Calculated properties

LDA run on vaesite (NiS₂) finished: orientation-averaged shear modulus G = 53.4 GPa, aggregate Young's modulus = 142 GPa, polycrystalline Poisson's ratio ν = 0.328, elastic stiffness coefficient c11 = 196 GPa, elastic stiffness coefficient c12 = 109 GPa, elastic stiffness coefficient c13 = 109 GPa
r²SCAN run on Sr2NiAsN in P4/mmm finished: DOS at the Fermi level = 0.34 per eV per atom
r²SCAN+rVV10 run on body-centered cubic W (111)/hexagonal BN (0001) stack (remark: this method failed a lab check: work of separation) finished: ideal work of separation (W_sep) = 0.467 J m-2
r²SCAN run on C7 Si4 Ti3 in R3m, #160, +0.8% biaxial strain in the (0001) plane finished: direction-averaged hole mass mh (harmonic mean) = 0.743 m0, strain energy per atom = 1.947 meV per atom, average in-plane stress (σxx + σyy)/2 (tensile > 0) = 3.473 GPa
HSE06 + spin-orbit coupling run on Mo1 O3 in Cmcm, #63 finished: undoped electrical conductivity over relaxation time at 600 K = 0.00051 ×10¹⁸ per Ω m s, undoped electrical conductivity over relaxation time at 900 K = 0.027 ×10¹⁸ per Ω m s
r²SCAN run on Sn2 Tb1 Zn1 in P4/nmm, #129 finished: ε2^inter(0.5 eV) = 79, ε2^inter(0.75 eV) = 32, ε2^inter(1 eV) = 21, ε2^inter(1.25 eV) = 16, ε2^inter(1.5 eV) = 18, ε2^inter(2 eV) = 24
r²SCAN+rVV10 with HSE06 band edges run on rhombohedral Ga₂O₃ (011̄2)/TeO₃ (011̄2) heterointerface, fit 2 finished: hole barrier from Ga₂O₃ into TeO₃ = 0.856 eV, electron barrier from TeO₃ into Ga₂O₃ = 2.34 eV
r²SCAN+U run on Cr1 O4 Rb1 Sr1 in P2₁/m, #11 finished: saturation magnetization = 0.091 T
r²SCAN+U run on Ba2SrFe2O6 in I4/mmm, at 300 K finished: phonon thermal conductivity in the a direction inside one 100 nm grain = 4.6 W/(m·K), lattice thermal conductivity κL of an individual 100 nm crystallite along the b axis = 4.6 W/(m·K), c-axis lattice thermal conductivity of a single 100 nm grain = 2.0 W/(m·K)
r²SCAN shifted to the HSE06 gap run on La2 O5 Sr1 Zn1 in I4/mcm, #140 finished: lowest photon energy with direct absorption coefficient α_dir ≥ 1 μm⁻¹ = 5.41 eV, calculated absorption edge offset above Eg = 0.62 eV, lowest photon energy with direct absorption coefficient α_dir ≥ 10 μm⁻¹ = 5.81 eV, α at 589 nm (direct transitions only) = 0.00 per μm, ideal solar cell efficiency for a 0.5 μm thick absorber with direct absorption only = 0.0 %
r²SCAN run on rutile SnO2 in P42/mnm, N on O's site next to Zn on Sn's site (remark: N_O–Zn_Sn(+5) may not be converged; N_O(+4) may not be converged; the host may rearrange around N_O(+4)) finished: pairing energy for N_O⁴⁺ + Zn_Sn⁺ → (N_O–Zn_Sn)⁵⁺ (energy cost of separating the pair) = 4.06 eV
HSE06 run on SrLa2ZrO6 in R3 finished: ε∞ = 3.84, refractive index n = 1.96, birefringence δ = 0.055, reflectivity below the band gap = 0.105, electronic polarizability αe = 18.6 Å³ per formula unit
HSE06 run on Ce1 Cs2 F6 Tl1 in Fm3̄m, #225 finished: calculated direct gap Eg^dir = 3.91 eV
r²SCAN run on Li3Ce2USe6 in C2/m finished: site-resolved magnetic moment (Ce) = 1.05 Bohr magnetons, site-resolved magnetic moment (U) = 2.61 Bohr magnetons
r²SCAN+rVV10 run on Bi2 Pt1 Sr1 in Cmmm, #65 finished: plasma frequency = 2.93 eV, root-mean-square Fermi velocity = 7.32 ×10⁵ m/s, ρ·λ = 45.6 ×10⁻¹⁶ Ω m², minimum plasma energy ħω_p = 2.66 eV, plasma frequency along the direction where it is highest = 3.35 eV, ρλ product along the best axis = 37.0 ×10⁻¹⁶ Ω m²
r²SCAN run on As1 Co1 Pd1 in P4/nmm, #129 finished: average interband ε₂ between 800 and 2500 nm = 34
r²SCAN+rVV10 run on Bi2CrV2WO14 in P-1 finished: heat of formation = -2.05 eV per atom
PBEsol run on PdCd2 in C2/m finished: mean density of states in a window of roughly ±0.2 eV centred on EF = 0.361 states/eV per atom
r²SCAN run on Sn3 Ti13 in Amm2, #38 finished: maximum integrated spin magnetization within an atomic sphere = 0.76 Bohr magnetons
r²SCAN run on Ir2 La3 in P3̄m1, #164 finished: bulk resistivity times mean free path along the axis where the product is largest = 19.5 ×10⁻¹⁶ Ω m²
Boltzmann equation in r²SCAN run on Ag1 Au3 O6 in P1, #1, temperature: 300 finished: average κL at room temperature (BTE, r2SCAN) = 29.88 W/(m·K), smallest eigenvalue of the κL tensor at room temperature (r2SCAN-BTE) = 14.66 W/(m·K), ratio of κL in the most conductive direction to that in the least conductive at room temperature (Boltzmann transport, r²SCAN) = 2.80, average phonon broadening relative to mode frequency at room temperature from the BTE with the r2SCAN functional = 0.59 %, coherence fraction κC/(κP + κC) at room temperature from r2SCAN BTE calculations = 0.22 %
HSE06 + spin-orbit coupling run on defect chalcopyrite HgAl₂Te₄ finished: intrinsic S at 900 K = -504 uV/K
r²SCAN run on As1 Be1 Na1 in P6₃/mmc, #194 finished: Fröhlich α (electrons) = 0.877, electron polaron stabilization energy = 27 meV, electron polaron effective mass = 0.68 m0, Fröhlich coupling constant α for holes = 0.870, binding energy E_pol of a hole polaron = 26 meV, hole polaron effective mass = 0.66 m0
r²SCAN+rVV10 run on BaGeSb in P-6m2 finished: bulk resistivity times mean free path along the axis where the product is largest = 26.1 ×10⁻¹⁶ Ω m²
r²SCAN+rVV10 run on C24H20Cl2CuN4O4 in P-1 finished: hole effective mass at 2° from the c axis = 17 m0
r²SCAN+U run on Ag2 Cl6 H1 Mn1 in Pnnm, #58 finished: spin splitting between the valence band edges = 0.10 eV, width of the fully spin-polarized energy window above the CBM = 2.55 eV
HSE06+BSE run on Al2 Ca2 O5 in Ima2, #46 finished: refractive index at 589 nm including excitonic effects = 1.884
r²SCAN+rVV10 run on TcClF3 in P21/c finished: calculated energy band gap = 1.71 eV
r²SCAN+rVV10 run on As2 Sb1 Y1 in Pm, #6 finished: shortest Sb–As bond length = 2.70 angstrom, shortest Y–As bond length = 2.91 angstrom
r²SCAN+U run on Au5 O4 V1 in P1̄, #2 finished: heat of formation = -0.82 eV per atom
r²SCAN run on Al3 Cr1 Pd12 in P4/mmm, #123 finished: net magnetization = 0.00 Bohr magnetons per atom
r²SCAN run on ZrPd3Ge2 in Pmc21 finished: number of 4d electrons per zirconium atom in filled states = 3.0, centre of gravity of the occupied Zr 4d states with respect to the Fermi energy = -2.66 eV, number of 4d electrons per palladium atom in filled states = 9.2, centre of gravity of the occupied Pd 4d states with respect to the Fermi energy = -3.61 eV, number of 4s electrons per germanium atom in filled states = 1.4, centre of gravity of the occupied Ge 4s states with respect to the Fermi energy = -9.40 eV